Calculated properties

Q: What does r²SCAN give for tetragonal MgPdCd in I4mm, tetragonal?
A: The net magnetization is 0.00 Bohr magnetons per atom.

Q: What does r²SCAN give for hexagonal Ba₂Mn₂CuAs₃ in P6₃/mmc, hexagonal?
A: The net magnetization is 0.00 Bohr magnetons per atom.